At the r²SCAN+rVV10 level, BaTiTe3 in C2221 shows an electronic density of states N(EF) with SO coupling of 0.17 per eV per atom.

According to r2SCAN, trigonal Au3Pd2Ca4 in P-3m1 has an electronic density of states N(EF) with SO coupling of 0.37 per eV per atom.